Computed values

Crystal & Symmetry & System & expt. & Method & Remark & Result \\
\hline
stibioclaudetite (AsO$_{3}$Sb) & P2$_{1}$/c & - & - & hybrid DFT (HSE06) & - & calculated band gap 4.50 eV \\
MoS$_{4}$Se$_{4}$Sn$_{3}$ & Pm & - & - & r2SCAN+rVV10 & - & formation energy -0.48 eV per atom \\
Cl$_{8}$K$_{6}$Sr & Fm$\bar{3}$m & - & - & r2SCAN with spin–orbit coupling & - & spin splitting ΔE$_{VB}$ 0.00 meV; valence-band spin-splitting coefficient α 0.00 eV Å; spin splitting Δ$_{CB}$ 0.00 meV; conduction band spin splitting parameter α$_{c}$ 0.00 eV Å \\
La4Co3MnO12 & P-1 & - & - & DFT (r2SCAN) & - & V/N 11.5 Å³/atom \\
Cl$_{8}$CrNp$_{2}$ & C2/m & - & - & r2SCAN+U+rVV10 & - & V/N 25.6 Å³/atom \\
AlB2-type uranium diboride & - & (11$\bar{2}$2) facet & UB2 (P6/mmm): work function 3.3 eV (extrapolated to 0 K from linear high-temperature dependence) & DFT (r2SCAN) & - & work function φ 2.91 eV \\
CrNiP$_{2}$ & Pmc2$_{1}$ & - & - & DFT (r2SCAN) & - & ρλ along the worst axis 42.9 ×10⁻¹⁶ Ω m² \\
Ga$_{4}$HgSb$_{4}$Te & R3m & - & - & DFT (r2SCAN) & - & electronic dielectric permittivity ε$_{el}$ (r2SCAN meta-GGA) 16.83 \\
CoCrGaV & F$\bar{4}$3m & - & - & DFT (r2SCAN) & - & 450 nm reflectance 60 %; 550 nm reflectance 57 %; 633 nm reflectance 54 %; 650 nm reflectance 53 % \\
silver thioarsenate & P$\bar{4}$3n & - & - & r2SCAN with spin–orbit coupling & The undoped crystal's own electrons and holes change the coefficient by 10 μV/K or more up to 10¹⁸ per cm³ at 600 K and up to 10¹⁹ at 900 K, and the second set's often at heavier doping and lower temperature too. Those values, of which some even have their sign reversed, hang on the gap, and on giving electrons and holes the same relaxation time. r2SCAN usually makes a gap too narrow. HSE06 gives these bands a gap of 1.38 eV & intrinsic S at 600 K -334 uV/K; intrinsic S at 900 K -220 uV/K \\
Sm(NH2SO3)3·H2O & P-1 & - & - & r2SCAN+rVV10 & - & in-plane conduction-band effective mass 2.0 m₀; DOS effective mass m$_{d}$* of the conduction band 1.9 m₀; effective density of states in the conduction band at 300 K 6.5e+19 cm^-3; energy separation between the two lowest conduction bands 0.52 eV; hole effective mass m$_{h}$* 16 m₀; in-plane m$_{h}$* 18 m₀ \\
N$_{6}$ScY$_{5}$ & C2/m & - & - & DFT (r2SCAN) & - & formation energy relative to the convex hull 35 meV per atom; cohesive energy 6.41 eV per atom; crystallographic density D$_{x}$ 5.62 g/cm^3 \\
Ga4SbPBi2 & I-4 & - & - & hybrid DFT (HSE06) & - & calculated band gap 0.00 eV \\
Rh$_{2}$Sr$_{2}$Zn$_{3}$ & C2/m & - & - & DFT (r2SCAN) & - & ρλ along the worst axis 28.1 ×10⁻¹⁶ Ω m² \\
Cd$_{2}$HgO$_{3}$ & R$\bar{3}$m & interstitial hydrogen atom & - & r2SCAN with HSE06 band edges & - & transition level ε(0/+1) measured from the VBM 1.30 eV; donor ionization energy (0/+1) 0.02 eV \\
NaZnF3 & Pnma & holes & - & r2SCAN with spin–orbit coupling & - & thermopower S with 1e+18 carriers/cm³ at 300 K 746 uV/K; thermopower S with 1e+19 carriers/cm³ at 300 K 547 uV/K; thermopower S with 1e+20 carriers/cm³ at 300 K 350 uV/K; thermopower S with 1e+21 carriers/cm³ at 300 K 158 uV/K \\
CoCrRh$_{2}$ & Pmmm & - & - & DFT (r2SCAN) & - & density of electronic states at ε$_{F}$ 0.80 per eV per atom \\
Ni$_{2}$RhSc$_{8}$ & C2/m & - & - & r2SCAN with the coupling to phonons & - & γ (r2SCAN) 28.80 mJ/(mol K²) \\
Ag$_{2}$S$_{4}$SiSr & I222 & lithium substituting for strontium, at the allowed chemical potentials that minimize its formation energy & - & r2SCAN with HSE06 band edges & - & energy of defect formation with the Fermi level at the gap centre -0.62 eV \\
AgMg$_{4}$Sc$_{5}$ & P4/mmm & - & - & DFT (r2SCAN) & - & bulk modulus B 56 GPa \\
InO$_{4}$Ru & P2/c & - & - & r2SCAN shifted to the HSE06 gap & - & n (λ = 589 nm, E at 32° to a) 2.86; index of refraction for b-polarized light (589 nm) 2.96; refractive index n for 589 nm light polarised at 35° to the c axis 3.06 \\
copper phosphate & P2$_{1}$/c & - & - & r2SCAN+U & - & magnetic moment 0.00 μ_B/atom \\
TmAu3 & Pmmn & - & - & DFT (r2SCAN) & - & average partial charge on thulium by Bader partitioning 1.80 e; average partial charge on gold by Bader partitioning -0.60 e \\
CdF$_{2}$I$_{2}$Rb$_{2}$ & I4/mmm & biaxial ε$_{∥}$ = -0.5%, (001) plane & - & DFT-PBEsol & - & lowest zone-centre optic mode frequency (negative when imaginary) 35.86 cm⁻¹; average high-frequency dielectric constant 3.433; orientationally averaged refractive index in the long-wavelength limit 1.853; double refraction (n$_{e}$ − n$_{o}$) 0.155 \\